First-principles data

Formula & Symmetry & Functional & Remark & Result \\
\hline
Yb$_{6}$TaO$_{12}$ & R$\bar{3}$, rhombohedral & MACE-MPA-0 (machine-learned potential) & doubtful: this method may have relaxed the cell to another structure than the given one & conventional cell volume (hexagonal axes, 57 atoms) 766.6 Å³ \\
Bi$_{2}$HgB$_{8}$N$_{8}$ & R$\bar{3}$m, rhombohedral & vdW-DF3-opt2 & - & conventional cell volume (hexagonal axes) 780.9 Å³; number of formula units Z 3 \\
Y$_{3}$Zn$_{2}$Al$_{2}$Ge$_{4}$As & R3m, rhombohedral & r2SCAN meta-GGA & - & conventional cell volume (hexagonal axes, 36 atoms) 761.0 Å³ \\
B2 MgAg & - & DFT (PBE) & - & conventional cell volume 37.68 Å³; number of formula units Z 1; volume per atom 18.84 Å³ \\
Al2Se3 & I41md & r2SCAN+D3(BJ) & - & conventional cell volume (20 atoms) 541.9 Å³ \\
TlBa$_{4}$Cu$_{3}$O$_{8}$ & I4/mmm, tetragonal & r2SCAN meta-GGA & - & conventional cell volume (Z = 2) 533.4 Å³ \\
Y$_{2}$Cu$_{2}$Ge & C2/m, monoclinic & r2SCAN meta-GGA & - & conventional cell volume 196.4 Å³; number of atoms in the cell 10 \\
Pb$_{2}$SeTe & I4$_{1}$/amd, tetragonal & LAK & - & conventional cell volume 551.8 Å³; number of atoms in the cell 16 \\
SrTiO$_{3}$ & P4mm, tetragonal & PBE+rVV10L & - & conventional cell volume 60.93 Å³; number of formula units Z 1 \\
Cs$_{2}$PdPt$_{2}$Se$_{4}$ & Fmmm, orthorhombic & r2SCAN+rVV10 & - & conventional cell volume (36 atoms) 1024 Å³ \\
α-Ti & - & r2SCAN meta-GGA & - & conventional cell volume 34.59 Å³; number of atoms in the cell 2 \\
Ca2CoTaO6 & P21/m & r2SCAN+U & - & conventional cell volume 232.4 Å³; number of atoms in the cell 20; volume per atom 11.62 Å³ \\
rock-salt HfN & Fm$\bar{3}$m, cubic & CHGNet 0.3.0 (machine-learned potential) & - & conventional cell volume 93.10 Å³; number of formula units Z 4 \\
Li2Pd5Sn & I4/mmm & r2SCAN meta-GGA & - & conventional cell volume 240.5 Å³; number of atoms in the cell 16 \\
YbGaSn & P6$_{3}$/mmc, hexagonal & r2SCAN meta-GGA & - & conventional cell volume (Z = 4) 294.5 Å³ \\
Mg4SnZnO6 & P-3m1 & vdW-DF3-opt2 & - & conventional cell volume 126.4 Å³; number of formula units Z 1 \\